Computed values

compound; space group; theory; result
wurtzite AlP; P63mc; GFN1-xTB (tight binding); "volume of the unit cell 86.01 Å³; number of atoms in the cell 4; volume per atom 21.50 Å³"
fcc Ca; Fm-3m; DFT (PBEsol); "volume of the unit cell 162.4 Å³; number of atoms in the cell 4; volume per atom 40.60 Å³"
CdCN2; I-42d, tetragonal; DFT (PBEsol); "volume of the unit cell 532.0 Å³; number of atoms in the cell 32"
Zn2HgCd3S6; Cm, monoclinic; PET-OMat-S (machine-learned potential); "volume of the unit cell 580.8 Å³; number of formula units Z 2"
Pd2LaSrAs2; Imm2, orthorhombic; DFT (PBEsol); "volume of the unit cell 533.7 Å³; number of formula units Z 4"
LiLaV3O8; P3; PBE+U; volume of the unit cell (Z = 1) 159.9 Å³
Al3InP2As2; R3m, rhombohedral; SevenNet-0 (machine-learned potential); "volume of the unit cell (hexagonal axes) 562.3 Å³; number of formula units Z 3"
ScZn2SbO6; R3, rhombohedral; r2SCAN meta-GGA; "volume of the unit cell (hexagonal axes) 333.3 Å³; number of atoms in the cell 30; volume per atom 11.11 Å³"
NiIn2O4; I4/mmm; r2SCAN meta-GGA; "volume of the unit cell 160.4 Å³; number of formula units Z 2; volume per atom 11.46 Å³"
TiBe12; I4/mmm; r2SCAN, at 300 K with vibrations; "volume of the unit cell (26 atoms) 227.0 Å³; volume per atom 8.730 Å³"
NiMgO2; I41/amd, tetragonal; HSE06 hybrid DFT; "volume of the unit cell 146.4 Å³; number of atoms in the cell 16; volume per atom 9.150 Å³"
Ni5S4O12Br2; P-1, triclinic; r2SCAN+U; "volume of the unit cell 316.2 Å³; number of atoms in the cell 23"
Cu2PrGe2; I4/mmm, tetragonal; SevenNet-l3i5 (machine-learned potential); "volume of the unit cell 179.5 Å³; number of formula units Z 2"
In2AsP; P3m1, trigonal; r2SCAN meta-GGA; "volume of the unit cell (4 atoms) 108.3 Å³; volume per atom 27.09 Å³"
Zn3MgS4; Pm-3m, cubic; DFT-LDA; "volume of the unit cell 126.2 Å³; number of atoms in the cell 8"
Nb2S; P4/nmm, tetragonal; SCAN+rVV10; volume of the unit cell (Z = 2) 102.4 Å³
Pd4SiGe3; I4mm, tetragonal; DFT (PBE); "volume of the unit cell 251.7 Å³; number of formula units Z 2"
ScCs2P2O6ClF2; P-3m1, trigonal; r2SCAN meta-GGA; volume of the unit cell (Z = 1) 264.0 Å³
CoTi6Se2; P-62m, hexagonal; DFT (PBEsol); volume of the unit cell (Z = 1) 135.1 Å³
Y2LuAlN; P4/mmm; r2SCAN meta-GGA; volume of the unit cell (Z = 1) 105.2 Å³
SnPtSm; P-62m, hexagonal; DFT (PBE); volume of the unit cell (Z = 3) 205.1 Å³
Al2CaSi2; P-3m1, trigonal; r2SCAN meta-GGA; volume of the unit cell (Z = 1) 105.3 Å³
AlMg3B8; P6/mmm, hexagonal; OFR2; volume of the unit cell (12 atoms) 111.0 Å³
Ba3SrBi2S; Immm; r2SCAN+rVV10; volume of the unit cell (14 atoms) 588.4 Å³